With r2SCAN+rVV10, we obtain for TlGa₄AsP₄ [P1, no. 1] a conventional cell volume of 217.4 Å³ and a number of atoms in the cell of 10.
With r2SCANh, we obtain for TiTa₂AsP₆O₂₄ [R3, no. 146] a conventional cell volume (hexagonal axes, 204 atoms) of 2758 Å³ and a volume per atom of 13.52 Å³.
Calculations on NaLiZnS₂ [P3m1, no. 156] with r2SCANh yield a conventional cell volume (5 atoms) of 90.85 Å³.
Calculations on CuGa₃Ge [P3₁21, no. 152] with PBEsol yield a conventional cell volume of 248.7 Å³, a number of formula units Z of 3 and a volume per atom of 16.58 Å³.
With PET-OMat-S (machine-learned potential), we obtain for Co₂As [Pnma, no. 62] a conventional cell volume (Z = 4) of 143.7 Å³ and a volume per atom of 11.97 Å³.
Calculations on La₂Au₄Zn₂GaSn [C222, no. 21] with r2SCAN yield a conventional cell volume of 436.1 Å³ and a number of atoms in the cell of 20.
With PBE+D3(BJ), we obtain for Na₆AsBi [P6̄m2, no. 187] a conventional cell volume (Z = 1) of 215.1 Å³.
Calculations on Au [Fm3̄m, no. 225] with r2SCAN+rVV10 yield a conventional cell volume (4 atoms) of 69.42 Å³.
With r2SCAN, we obtain for K₄PdPtTe₄ [Pmmm, no. 47] a conventional cell volume of 327.2 Å³, a number of formula units Z of 1 and a volume per atom of 32.72 Å³.
Calculations on LaIrNi [Imma, no. 74] with MACE-MPA-0 (machine-learned potential) yield a conventional cell volume of 215.6 Å³, a number of formula units Z of 4 and a volume per atom of 17.97 Å³.
With HSE06, we obtain for Cs₂ScAlS₄ [C2, no. 5] a conventional cell volume of 543.7 Å³ and a number of atoms in the cell of 16.
With r2SCAN, we obtain for Sr₃Pb₃N₂Bi₂ [P3̄m1, no. 164] a conventional cell volume of 565.3 Å³ and a number of formula units Z of 2.